crystal	system	theory	remark	vertical defect level above E_v, charge state -1 to 0 [eV]	vertical defect level below E_c, charge state -1 to 0 [eV]
HfSiO4 glass	zirconium substitutional on silicon (Zr_Si), mean over sites	HSE06	this method missed its lab check; a learned potential made the glass; only 2 of 6 sites gave a value	3.92	2.01